Within r²SCAN+U, with Ce³⁺ and U = 5 eV, CeMg5As4 (P-3m1) (U: 5, valence: 3) is found to have a position of the highest filled 4f level by r2SCAN+U of -4.0 eV and a position of the lowest empty 4f level by r2SCAN+U of 1.9 eV. BiYb₂Li₅Sb₂ (I4mm) (U: 5, valence: 2) was studied in r²SCAN+U, with Yb²⁺ and U = 5 eV, where its position of the highest filled 4f level by r2SCAN+U equals -1.0 eV. Within r²SCAN+U, with Sm³⁺ and U = 5 eV, Sm₃CBi (Pm-3m) (U: 5, valence: 3) is found to have a position of the highest filled 4f level by r2SCAN+U of -5.3 eV and a position of the lowest empty 4f level by r2SCAN+U of 0.3 eV. Within r²SCAN+U, with Yb³⁺ and U = 5 eV, YbOI (P4/nmm) (U: 5, valence: 3) is found to have a position of the highest filled 4f level by r2SCAN+U of -4.9 eV and a position of the lowest empty 4f level by r2SCAN+U of 1.3 eV.